DFT results

formula	space group	system	theory	remark	result
chalcopyrite copper gallium diselenide	-	niobium-for-gallium substitution, 1 in every 10 substituted	DFT (PBEsol)	-	net spin moment of the cell 1.926 μB; largest spin moment on one atom 1.121 μB
K2LiBO3	C2	Zn substituting for B, 1 in 4	DFT (PBEsol)	-	net spin moment of the cell 1 μB; largest spin moment on one atom 0.233 μB
BiFeBa₂O₆	I4/mmm	neutral hydrogen interstitial, supercell of 30 atoms	HISS	not the ground state	net spin moment of the cell 14.02 μB; largest spin moment on one atom 4.030 μB
magnesium oxide (MgO)	P3m1	nitrogen-for-oxygen substitution (site 4 of 6), 1 in every 24 substituted	PBEsol+D3(BJ)	-	net spin moment of the cell 1 μB; largest spin moment on one atom 0.511 μB
CrAgRb₂Cl₆	R3̄	bromine-for-chlorine substitution, 1 in every 18 substituted	DFT (r2SCAN)	-	net spin moment of the cell 9 μB; largest spin moment on one atom 2.860 μB
CoUBa₂O₆	Fm3̄m	silver-for-cobalt substitution, 1 in every 4 substituted	hybrid DFT (HSE06)	-	net spin moment of the cell 2 μB; largest spin moment on one atom 0.736 μB
Zn₃PBrI₂	Pm	germanium-for-phosphorus substitution, 1 in every 4 substituted	r²SCAN+D3(BJ)-ATM	-	net spin moment of the cell 0.999 μB; largest spin moment on one atom 0.189 μB
MgSr₂BaSi₂O₈	P3̄m1	gallium-for-silicon substitution, 1 in every 6 substituted	r²SCAN+D3(BJ)	-	net spin moment of the cell 1 μB; largest spin moment on one atom 0.287 μB
RbH	Pm-3m	neutral H vacancy, 32-atom cell	DFT (r2SCAN)	-	net spin moment of the cell 1 μB; largest spin moment on one atom 0.014 μB
Bi₂SrO₆	P6₃/mcm	neutral bismuth monovacancy, supercell of 36 atoms	DFT (PBEsol)	-	net spin moment of the cell 5 μB; largest spin moment on one atom 0.788 μB
Ag₂B₂MnO₆	R3̄	aluminum-for-boron substitution, 1 in every 8 substituted	OFR2	-	net spin moment of the cell 12 μB; largest spin moment on one atom 2.770 μB
MnCrIn₂O₆	P1	phosphorus-for-oxygen substitution (site 4 of 6), 1 in every 18 substituted	MS-PBEl	-	net spin moment of the cell 20 μB; largest spin moment on one atom 3.743 μB
La₂TeH₄	R3̄m	phosphorus-for-tellurium substitution, doped with 14.3% phosphorus	DFT (r2SCAN)	-	net spin moment of the cell 1 μB
ilmenite-type VCuO₃	R3̄	gallium-for-copper substitution, 1 in every 8 substituted	DFT (PBEsol)	-	net spin moment of the cell 2 μB; largest spin moment on one atom 0.381 μB
gadolinium vanadate (GdVO₄)	I4₁/amd	carbon-for-oxygen substitution, 1 in every 24 substituted	DFT (PBEsol)	-	net spin moment of the cell 44 μB; largest spin moment on one atom 6.903 μB
antifluorite Mg2Ge	Fm-3m	Hf substituting for Mg, 1 in 16	AM05	doubtful	net spin moment of the cell 0.005 μB
NiAl₅Ca₄O₁₃	P1	far configuration	r²SCAN+rVV10	-	net spin moment of the cell 6 μB; largest spin moment on one atom 1.972 μB
TaAlMg₄O₈	F4̄3m	tungsten-for-tantalum substitution, 1 in every 4 substituted	DFT-LDA	-	net spin moment of the cell 0.999 μB; largest spin moment on one atom 0.672 μB
V₃WSe₈	-	neutral selenium monovacancy (site 3 of 4) in a sheet, supercell of 36 atoms	HSE12s	-	net spin moment of the cell 9.995 μB; largest spin moment on one atom 1.576 μB